{"formula": "ordered Hf0.25Ti0.75O2", "sg": "#2", "case": "neutral V_O defect, Wyckoff 2i, x = 0.44, y = 0.14, z = 0.59, oxygen-rich growth", "xc": "r2SCAN", "unrelaxed formation energy [eV]": 5.31, "change of net moment [μB]": 0.0}
{"formula": "Pd2Ni7Ca3", "sg": "#166", "xc": "r²SCAN+SOC", "orbital moments (spins along c, Pd) [μB]": 0.008}
{"formula": "MgCd3Te4", "sg": "Cm", "case": "(010) surface, 4.6 Å film", "xc": "r²SCAN+D3(BJ)-ATM", "remark": "doubtful: it includes the strain energy of another functional's geometry", "surface energy [J/m²]": 0.32}
{"formula": "ZnPdIrSc", "sg": "#216", "xc": "r2SCAN", "states at the Fermi level [per eV per atom]": 0.27}